Q: What does r2SCAN meta-GGA give for Y$_{12}$Rh$_6$In (Im$\bar{3}$)?
A: The density of states at the Fermi level is 0.67 per eV per atom.

Task: estimate the r2SCAN shifted to the HSE06 gap result for KBiCu$_2$F$_8$ (I422).
Answer: energy at which direct absorption first reaches 1 per micrometre 4.99 eV, calculated onset–gap separation (E$_{onset}$ − E$_{gap}$) 0.19 eV, energy at which direct absorption first reaches 10 per micrometre 5.02 eV, linear absorption coefficient (direct transitions, 589 nm) 0.00 per μm and ideal PCE at 0.5 μm absorber thickness (direct transitions only) 0.0 %

Q: What does r2SCAN meta-GGA give for Pd$_7$InSn$_2$ (I4/mmm)?
A: The electronic density of states N(E$_F$) with SO coupling is 0.35 per eV per atom.

Task: estimate the r2SCAN meta-GGA result for Ca$_2$LaVN$_4$ (Pmn2$_1$).
Answer: average Bader charge of Ca 1.46 e, average Bader charge of La 1.86 e, average Bader charge of V 1.93 e and average Bader charge of N -1.68 e

Q: What does r2SCAN+rVV10 give for a neutral K vacancy in K2P2O5F2 (C2/c) (44-atom cell)?
A: The calculated width of the largest electronic gap close to E$_F$ is 5.949 eV and the calculated electronic gap between occupied and empty levels is 0.000 eV.

Task: estimate the DFT (PBEsol) result for Co4Fe4PdPt3Ni4 (C2/m).
Answer: ρ$_{calc}$ 11.98 g/cm^3, mean distance to the closest neighbouring atom 2.536 Å, lattice constant a 8.876 Å, cell length b 10.36 Å, unit-cell edge length c 5.075 Å and angle between the a and c axes of the conventional cell 124.6 deg

Task: estimate the r2SCAN+rVV10 result for P41212 SiO2(100) on P63/mmc WSe2(0001), fit 2.
Answer: shortest interfacial contact distance 2.60 Å

Task: estimate the r2SCAN meta-GGA result for B20 FeGe (P2$_1$3).
Answer: 11 component of the elastic stiffness tensor in Voigt notation 186 GPa, 12 component of the elastic stiffness tensor in Voigt notation 65.9 GPa and 44 component of the elastic stiffness tensor in Voigt notation 70.5 GPa

Q: What does r2SCAN meta-GGA give for AgSeO4 (C2/c)?
A: The linear pressure coefficient of E$_g$ is 20.9 meV/GPa, the calculated bandgap volume deformation potential α$_V$ is -0.34 eV, the calculated volume deformation potential of the minimum direct band gap is -0.71 eV, the slope of ln(magnetic moment) vs. ln(volume) is 0.04 and the bulk modulus is 16.4 GPa.

Q: What does r2SCAN meta-GGA give for ordered BaGa$_{1.5}$Al$_{0.5}$ (Fmmm)?
A: The hyperbolic bandwidth is 0.00 eV and the absorptive part ε$_2$ of the interband dielectric function averaged from 800 to 2500 nm is 23.

Task: estimate the HSE06 hybrid DFT result for the (001) surface of CaBiCuSe3 (P21/m) (ending in Se over BiSe, from the bulk band edges).
Answer: E$_{vac}$ − E$_{VBM}$ 5.41 eV

Q: What does TM give for Y2RuPdZn (Imm2) (on the lattice of Y2RuNiZn)?
A: The electronic DOS in a window of about ±0.2 eV centered on the Fermi energy is 0.569 states/eV per atom.

Task: estimate the r2SCAN+rVV10 result for C$_{13}$H$_{15}$IO$_4$ (P1).
Answer: effective mass of holes at 16° to the ac-plane normal 6.5 m₀, hole effective mass m$_h$* at 16° from [100] 15 m₀ and hole effective mass along the c axis 47 m₀

Q: What does r2SCAN meta-GGA give for Tl$_2$PbMnO$_6$ (R3)?
A: The electron effective mass is 0.72 m₀.

Task: estimate the r2SCAN meta-GGA result for alpha-CaZn$_2$(PO$_4$)$_2$ (at 300 kelvin).
Answer: lattice thermal conductivity (κ$_l$) along [100] 2.6 W/mK, κ$_{ph}$ ∥ b 2.1 W/mK and c-axis lattice thermal conductivity 2.2 W/mK

Q: What does r2SCAN meta-GGA give for Sr2CuAu3Al4 (P-4m2)?
A: The Cu 3d electron count per atom (filled states) is 9.8, the barycentre of the filled part of the Cu 3d band referenced to the Fermi energy is -3.19 eV, the Au 5d electron count per atom (filled states) is 9.6, the barycentre of the filled part of the Au 5d band referenced to the Fermi energy is -5.42 eV, the Al 3p electron count per atom (filled states) is 2.5 and the barycentre of the filled part of the Al 3p band referenced to the Fermi energy is -2.83 eV.

Q: What does r2SCAN+SOC give for Lu3ScIn4 (I4/mmm)?
A: The cell volume per atom is 23.9 Å³/atom.

Q: What does r2SCAN meta-GGA give for Nb6RhC4 (Cmcm)?
A: The cell volume per atom is 13.0 Å³/atom.

Q: What does r2SCAN+rVV10 give for C$_{14}$H$_{12}$Co$_3$N$_2$O$_{12}$ (P$\bar{1}$)?
A: The 44 component of the elastic stiffness tensor in Voigt notation is 15.8 GPa, the 55 component of the elastic stiffness tensor in Voigt notation is 36.2 GPa, the 66 component of the elastic stiffness tensor in Voigt notation is 15.4 GPa, the 14 component of the elastic stiffness tensor in Voigt notation is -4.3 GPa, the 15 component of the elastic stiffness tensor in Voigt notation is -1.1 GPa and the 16 component of the elastic stiffness tensor in Voigt notation is 5.2 GPa.

Task: estimate the G0W0 from r2SCAN result for orthorhombic Ba2SiO4 (Pnma) (on the r2SCAN structure).
Answer: calculated band-gap energy 7.47 eV

Q: What does r2SCAN+U give for FeGeO$_3$ clinopyroxene?
A: The energy separation to the next valence band of the same spin is 0.18 eV.

Task: estimate the r2SCAN meta-GGA result for Sc4Ge2Sb (I-42d).
Answer: mean Sc Bader volume 12.3 Å³, mean Ge Bader volume 31.6 Å³ and mean Sb Bader volume 36.1 Å³

Task: estimate the rMS-RPBEl result for ordered Ba$_{0.5}$Sr$_{0.5}$HBr$_2$ (P1) (P1 ordered phase, 67% dissimilar pairs) (remark: doubtful: it includes the strain energy of another functional's geometry).
Answer: E$_{form}$ -1.62 eV atom⁻¹

Q: What does r2SCAN meta-GGA give for ordered Mg$_{0.25}$Cd$_{0.25}$Zn$_{0.5}$S (Cm)?
A: The hole effective mass (harmonic mean over directions) is 0.494 m₀, the highest Γ-point phonon frequency of the simulation cell is 353.8 1/cm and the mixing energy relative to CdZnS$_2$ and MgZnS$_2$ in the Cm structure is 1.063 meV atom⁻¹.

Q: What does r2SCAN+rVV10 give for Nb(SeO3)F3 (P3)?
A: The E$_{form}$ is -2.35 eV atom⁻¹.

Task: estimate the r2SCAN+rVV10 with HSE06 band edges result for a cubic RbHgF$_3$(110)/cubic Si(100) stack, lattice match 4.
Answer: VBO (RbHgF$_3$ relative to Si) -1.31 eV and CBO (RbHgF$_3$ relative to Si) -0.201 eV

Q: What does r2SCAN with hybrid band edges give for the a-Y$_{0.8}$Al$_{0.2}$O$_{1.5}$/4H-SiC insulator-semiconductor interface (remark: a learned potential made the glass)?
A: The hole tunneling barrier is 2.746 eV.

Q: What does HSE06 hybrid DFT give for NbSe$_2$S (P2$_1$/m)?
A: The calculated band-gap energy is 0.00 eV.

Task: estimate the PBEsol+DMFT at 600 K with a fixed double counting result for Hf$_2$TiN (Immm).
Answer: relative DMFT spectral weight of the magnetic ions at the poorer gap edge (taken as 0 for no gap or a gap set by a wide band) 0.00 %

Task: estimate the GW (G0W0 from r2SCAN) result for Sr$_4$ZnRe$_2$O$_{12}$ (R$\bar{3}$m).
Answer: calculated minimum direct band gap 3.72 eV, QP renormalization factor Z$_{VBM}$ 0.73, spectral weight of the quasiparticle peak at the CBM 0.78, bandgap calculated with spin–orbit coupling (SOC) 3.65 eV and calculated E$_g$^dir (with SOC) 3.65 eV

Task: estimate the r2SCAN+U result for MnHfSb2O8 (Cmmm).
Answer: size of the spin moment per manganese atom with spin-orbit interaction included 4.22 μB

Task: estimate the r2SCAN+U result for Li2MnV(P2O7)2 (P1).
Answer: ΔE$_{hull}$ 2 meV atom⁻¹ and ρ$_{calc}$ 3.00 g/cm^3